Computed values

compound, space group, case, functional, remark, result
MoGaB, Cmcm, -, DFT-r2SCAN, -, crystallographic density D_x 8.42 g/cc; atomization energy per atom 5.20 eV atom⁻¹; DOS(E_F) 0.23 per eV per atom
CaNi2O4, "P2/c, no. 13", absolute temperature 600 K, r²SCAN+U, -, frequency at which the normalised accumulated lattice thermal conductivity for 100 nm crystallites reaches 50% 84 1/cm; frequency at which the normalised accumulated lattice thermal conductivity for 100 nm crystallites reaches 90% 256 1/cm
Sr2Ir2Al, Immm, -, DFT-r2SCAN, -, (ρλ)_max (worst transport axis) 38.7 ×10⁻¹⁶ Ω m²
GeNiSr2, "R3m, no. 160", -, r²SCAN+rVV10, -, ε_2 at 0.5 eV excluding the intraband (Drude) term 71; ε_2 at 0.75 eV excluding the intraband (Drude) term 28; ε_2 at 1 eV excluding the intraband (Drude) term 24; ε_2 at 1.25 eV excluding the intraband (Drude) term 10; ε_2 at 1.5 eV excluding the intraband (Drude) term 13; ε_2 at 2 eV excluding the intraband (Drude) term 5.1
aluminum carbide (0001) (R-3m) on top of germanium telluride (100) (Fm-3m), -, -, r²SCAN+rVV10, -, work of separation 0.564 J/m2; minimum distance across the interface d_min 2.17 angstrom; interface dipole potential -0.406 eV
forsterite (Mg2SiO4), Pnma, In on Si's site, the study of a defect in DD-RSH-CAM (with r²SCAN's lattice and size correction), -, donor level below the CBM (DD-RSH-CAM) 6.99 eV; defect acceptor level above the VBM (DD-RSH-CAM) 3.39 eV; DD-RSH-CAM energy separation between the deepest defect level and the nearer of the VBM and CBM 3.39 eV
AuF6HRb2, "I4/mmm, no. 139", -, DFT-HSE06, -, computed E_g (direct) 4.07 eV; computed SOC-corrected band gap 4.07 eV; computed smallest same-k valence-to-conduction gap with SOC 4.07 eV
magnesium(0001)–single-layer titanium trisulfide interface, -, -, r²SCAN+rVV10, the sheet didn't stay whole, W_ad (unrelaxed) 6.31 J/m2; equilibrium interlayer distance d_eq 1.80 angstrom; work function Φ of the contact 3.90 eV; vacuum-level shift ΔE_vac upon sheet adsorption 0.892 eV